Sr2CaP4 (space group Fdd2), holes
functional: r²SCAN + SOC
remark: The undoped crystal's own electrons and holes change the coefficient by 10 μV/K or more up to 10¹⁸ per cm³ at 900 K, and the second set's often at heavier doping and lower temperature too. Those values hang on the gap, and on giving electrons and holes the same relaxation time. r2SCAN usually makes a gap too narrow. HSE06 gives these bands a gap of 1.50 eV
Seebeck coefficient at 900 K (doping 1e+18 per cm³): 312 μV/K
Seebeck coefficient at 900 K (doping 1e+19 per cm³): 562 μV/K
Seebeck coefficient at 900 K (doping 1e+20 per cm³): 371 μV/K
Seebeck coefficient at 900 K (doping 1e+21 per cm³): 174 μV/K

KErS2 (space group R-3m), holes
functional: HSE06
Seebeck coefficient at 900 K (doping 1e+18 per cm³): 706 μV/K
Seebeck coefficient at 900 K (doping 1e+19 per cm³): 508 μV/K
Seebeck coefficient at 900 K (doping 1e+20 per cm³): 312 μV/K
Seebeck coefficient at 900 K (doping 1e+21 per cm³): 140 μV/K

tantalum arsenide (TaAs) (space group I41md), holes
functional: r²SCAN + SOC
remark: The undoped crystal's own electrons and holes change the coefficient by 10 μV/K or more up to 10²⁰ per cm³ at 300 K, up to 10²⁰ at 600 K and up to 10²¹ at 900 K, and the second set's often at heavier doping and lower temperature too. Those values, of which some even have their sign reversed, hang on the overlap, and on giving electrons and holes the same relaxation time. r2SCAN can close a real gap. HSE06 gives these bands no gap
Seebeck coefficient at 900 K (doping 1e+18 per cm³): -21 μV/K
Seebeck coefficient at 900 K (doping 1e+19 per cm³): -19 μV/K
Seebeck coefficient at 900 K (doping 1e+20 per cm³): 4 μV/K
Seebeck coefficient at 900 K (doping 1e+21 per cm³): 70 μV/K

Sn3TeS8 (space group R-3m), holes
functional: r²SCAN + SOC
remark: The undoped crystal's own electrons and holes change the coefficient by 10 μV/K or more up to 10¹⁹ per cm³ at 600 K and up to 10¹⁹ at 900 K, and the second set's often at heavier doping and lower temperature too. Those values, of which some even have their sign reversed, hang on the gap, and on giving electrons and holes the same relaxation time. r2SCAN usually makes a gap too narrow. HSE06 gives these bands a gap of 0.96 eV
Seebeck coefficient at 900 K (doping 1e+18 per cm³): -84 μV/K
Seebeck coefficient at 900 K (doping 1e+19 per cm³): 166 μV/K
Seebeck coefficient at 900 K (doping 1e+20 per cm³): 324 μV/K
Seebeck coefficient at 900 K (doping 1e+21 per cm³): 132 μV/K

potassium metaborate (KBO2) (space group R-3c), electrons
functional: r²SCAN + SOC
Seebeck coefficient at 900 K (doping 1e+18 per cm³): -570 μV/K
Seebeck coefficient at 900 K (doping 1e+19 per cm³): -373 μV/K
Seebeck coefficient at 900 K (doping 1e+20 per cm³): -186 μV/K

BaSrAg2P2 (space group P-3m1), electrons
functional: r²SCAN + SOC
remark: The undoped crystal's own electrons and holes change the coefficient by 10 μV/K or more up to 10¹⁹ per cm³ at 600 K and up to 10²⁰ at 900 K, and the second set's often at heavier doping and lower temperature too. Those values, of which some even have their sign reversed, hang on the gap, and on giving electrons and holes the same relaxation time. r2SCAN usually makes a gap too narrow. HSE06 gives these bands a gap of 0.72 eV
Seebeck coefficient at 900 K (doping 1e+18 per cm³): 122 μV/K
Seebeck coefficient at 900 K (doping 1e+19 per cm³): 18 μV/K
Seebeck coefficient at 900 K (doping 1e+20 per cm³): -297 μV/K
Seebeck coefficient at 900 K (doping 1e+21 per cm³): -142 μV/K

ScHCl (space group R-3m), holes
functional: r²SCAN + SOC
remark: The undoped crystal's own electrons and holes change the coefficient by 10 μV/K or more up to 10²⁰ per cm³ at 300 K, up to 10²¹ at 600 K and up to 10²¹ at 900 K, and the second set's often at heavier doping and lower temperature too. Those values, of which some even have their sign reversed, hang on the overlap, and on giving electrons and holes the same relaxation time. r2SCAN can close a real gap. HSE06 gives these bands no gap
Seebeck coefficient at 900 K (doping 1e+18 per cm³): -40 μV/K
Seebeck coefficient at 900 K (doping 1e+19 per cm³): -40 μV/K
Seebeck coefficient at 900 K (doping 1e+20 per cm³): -37 μV/K
Seebeck coefficient at 900 K (doping 1e+21 per cm³): 2 μV/K

Ba3SrCa2W2O12 (space group P1), holes
functional: HSE06 + SOC
Seebeck coefficient at 900 K (doping 1e+18 per cm³): 857 μV/K
Seebeck coefficient at 900 K (doping 1e+19 per cm³): 658 μV/K
Seebeck coefficient at 900 K (doping 1e+20 per cm³): 460 μV/K
Seebeck coefficient at 900 K (doping 1e+21 per cm³): 263 μV/K

Na2SrP4O12 (space group P4/nbm), electrons
functional: r²SCAN + SOC
Seebeck coefficient at 900 K (doping 1e+18 per cm³): -552 μV/K
Seebeck coefficient at 900 K (doping 1e+19 per cm³): -355 μV/K
Seebeck coefficient at 900 K (doping 1e+20 per cm³): -172 μV/K

Ag2CdSiSeS3 (space group Cm), holes
functional: r²SCAN + SOC
remark: The undoped crystal's own electrons and holes change the coefficient by 10 μV/K or more up to 10¹⁸ per cm³ at 900 K, and the second set's often at heavier doping and lower temperature too. Those values hang on the gap, and on giving electrons and holes the same relaxation time. r2SCAN usually makes a gap too narrow. HSE06 gives these bands a gap of 1.85 eV
Seebeck coefficient at 900 K (doping 1e+18 per cm³): 711 μV/K
Seebeck coefficient at 900 K (doping 1e+19 per cm³): 524 μV/K
Seebeck coefficient at 900 K (doping 1e+20 per cm³): 328 μV/K
Seebeck coefficient at 900 K (doping 1e+21 per cm³): 146 μV/K

Sr2Ge3O8 (space group C2/m), electrons
functional: r²SCAN + SOC
Seebeck coefficient at 900 K (doping 1e+18 per cm³): -514 μV/K
Seebeck coefficient at 900 K (doping 1e+19 per cm³): -318 μV/K
Seebeck coefficient at 900 K (doping 1e+20 per cm³): -140 μV/K

Cd4Te3Se (space group P-43m), holes
functional: r²SCAN + SOC
remark: The undoped crystal's own electrons and holes change the coefficient by 10 μV/K or more up to 10¹⁸ per cm³ at 900 K, and the second set's often at heavier doping and lower temperature too. Those values hang on the gap, and on giving electrons and holes the same relaxation time. r2SCAN usually makes a gap too narrow. HSE06 gives these bands a gap of 1.17 eV
Seebeck coefficient at 900 K (doping 1e+18 per cm³): 550 μV/K
Seebeck coefficient at 900 K (doping 1e+19 per cm³): 438 μV/K
Seebeck coefficient at 900 K (doping 1e+20 per cm³): 248 μV/K
Seebeck coefficient at 900 K (doping 1e+21 per cm³): 102 μV/K

aluminum thiophosphate (AlPS4) (space group P-42c), electrons
functional: HSE06 + SOC
Seebeck coefficient at 900 K (doping 1e+18 per cm³): -683 μV/K
Seebeck coefficient at 900 K (doping 1e+19 per cm³): -485 μV/K
Seebeck coefficient at 900 K (doping 1e+20 per cm³): -290 μV/K
Seebeck coefficient at 900 K (doping 1e+21 per cm³): -120 μV/K

SrBi6V4O20 (space group P-1), holes
functional: HSE06 + SOC
Seebeck coefficient at 900 K (doping 1e+18 per cm³): 737 μV/K
Seebeck coefficient at 900 K (doping 1e+19 per cm³): 538 μV/K
Seebeck coefficient at 900 K (doping 1e+20 per cm³): 339 μV/K
Seebeck coefficient at 900 K (doping 1e+21 per cm³): 134 μV/K

KPrS2 (space group R-3m), holes
functional: HSE06
Seebeck coefficient at 900 K (doping 1e+18 per cm³): 766 μV/K
Seebeck coefficient at 900 K (doping 1e+19 per cm³): 568 μV/K
Seebeck coefficient at 900 K (doping 1e+20 per cm³): 373 μV/K
Seebeck coefficient at 900 K (doping 1e+21 per cm³): 200 μV/K

kesterite Ag2ZnGeSe4, electrons
functional: HSE06 + SOC
Seebeck coefficient at 900 K (doping 1e+18 per cm³): -380 μV/K
Seebeck coefficient at 900 K (doping 1e+19 per cm³): -195 μV/K
Seebeck coefficient at 900 K (doping 1e+20 per cm³): -77 μV/K

calcium pyrovanadate (Ca2V2O7) (space group C2/m), electrons
functional: HSE06 + SOC
Seebeck coefficient at 900 K (doping 1e+18 per cm³): -814 μV/K
Seebeck coefficient at 900 K (doping 1e+19 per cm³): -616 μV/K
Seebeck coefficient at 900 K (doping 1e+20 per cm³): -418 μV/K
Seebeck coefficient at 900 K (doping 1e+21 per cm³): -222 μV/K

BiAsTeSe2 (space group R3m), electrons
functional: r²SCAN + SOC
remark: The undoped crystal's own electrons and holes change the coefficient by 10 μV/K or more up to 10¹⁹ per cm³ at 600 K and up to 10¹⁹ at 900 K, and the second set's often at heavier doping and lower temperature too. Those values hang on the gap, and on giving electrons and holes the same relaxation time. r2SCAN usually makes a gap too narrow. HSE06 gives these bands a gap of 0.24 eV
Seebeck coefficient at 900 K (doping 1e+18 per cm³): -44 μV/K
Seebeck coefficient at 900 K (doping 1e+19 per cm³): -110 μV/K
Seebeck coefficient at 900 K (doping 1e+20 per cm³): -144 μV/K

InSiTe (space group R-3m), electrons
functional: HSE06 + SOC
Seebeck coefficient at 900 K (doping 1e+20 per cm³): -229 μV/K
Seebeck coefficient at 900 K (doping 1e+21 per cm³): -97 μV/K

CaTe2O5 (space group P21/c), holes
functional: r²SCAN + SOC
remark: The holes are so heavy that they may hop rather than move in bands, which the calculation assumes
Seebeck coefficient at 900 K (doping 1e+18 per cm³): 796 μV/K
Seebeck coefficient at 900 K (doping 1e+19 per cm³): 598 μV/K
Seebeck coefficient at 900 K (doping 1e+20 per cm³): 399 μV/K
Seebeck coefficient at 900 K (doping 1e+21 per cm³): 204 μV/K

BST50 (BaSrTi2O6) (space group I4mm), electrons
functional: HSE06 + SOC
Seebeck coefficient at 900 K (doping 1e+18 per cm³): -673 μV/K
Seebeck coefficient at 900 K (doping 1e+19 per cm³): -475 μV/K
Seebeck coefficient at 900 K (doping 1e+20 per cm³): -283 μV/K
Seebeck coefficient at 900 K (doping 1e+21 per cm³): -131 μV/K

MgAgAs-type ScAuSn, electrons
functional: HSE06 + SOC
Seebeck coefficient at 900 K (doping 1e+18 per cm³): -34 μV/K
Seebeck coefficient at 900 K (doping 1e+19 per cm³): -56 μV/K
Seebeck coefficient at 900 K (doping 1e+20 per cm³): -184 μV/K
Seebeck coefficient at 900 K (doping 1e+21 per cm³): -108 μV/K

normal spinel magnesium indium sulfide, electrons
functional: HSE06 + SOC
Seebeck coefficient at 900 K (doping 1e+18 per cm³): -616 μV/K
Seebeck coefficient at 900 K (doping 1e+19 per cm³): -418 μV/K
Seebeck coefficient at 900 K (doping 1e+20 per cm³): -227 μV/K
Seebeck coefficient at 900 K (doping 1e+21 per cm³): -80 μV/K

BaAl4Sb2O12 (space group I4/m), electrons
functional: r²SCAN + SOC
Seebeck coefficient at 900 K (doping 1e+18 per cm³): -539 μV/K
Seebeck coefficient at 900 K (doping 1e+19 per cm³): -342 μV/K
Seebeck coefficient at 900 K (doping 1e+20 per cm³): -160 μV/K